Calculated properties

According to r2SCAN+U, NiCoAc2O6 in R-3 has an E_AFM − E_FM at the same geometry of 72.8 meV per magnetic atom, a change in the magnetic energy difference (antiparallel minus parallel) per 1% volume increase of -0.44 meV per magnetic atom, a relative volume excess of the ferromagnetic state over the antiparallel spin state of -0.07 % and a ratio of local moment magnitudes in the ferromagnetic state to those in the antiferromagnetic state of 1.07.
According to r2SCAN, rhombohedral Cr3 Fe2 Li1 O8 in R-3m, No. 166 has an E_AFM − E_FM at the same geometry of -227.0 meV per magnetic atom, a change in the magnetic energy difference (antiparallel minus parallel) per 1% volume increase of 5.69 meV per magnetic atom, a relative volume excess of the ferromagnetic state over the antiparallel spin state of 1.64 % and a ratio of local moment magnitudes in the ferromagnetic state to those in the antiferromagnetic state of 1.05.
At the r2SCAN level, TiFe2Ir in F-43m shows an E_AFM − E_FM at the same geometry of 138.4 meV per magnetic atom, a change in the magnetic energy difference (antiparallel minus parallel) per 1% volume increase of -0.08 meV per magnetic atom, a relative volume excess of the ferromagnetic state over the antiparallel spin state of -0.04 % and a ratio of local moment magnitudes in the ferromagnetic state to those in the antiferromagnetic state of 1.16.